crystal & space group & system & method & result \\
\hline
Sc0.5La0.5Pd3 & Pm-3m & random alloy & DFT-r2SCAN & energy of formation -0.83 eV/atom \\
Li4ZnN2 & R-3m & (11-20) surface, 5.4 Å film & HSEsol & surface ionization energy 4.43 eV \\
MnCo5Al6 & Cmmm & - & DFT-r2SCAN & shear modulus 99.7 GPa; Young's modulus 248 GPa; Poisson ratio 0.25; density 6.01 g/cm³; hydrostatic bulk modulus 162 GPa; universal anisotropy index 1.4 \\
SmNb3O9 & Pna21 & (010) slab & DFT-r2SCAN & surface energy 0.96 J/m2 \\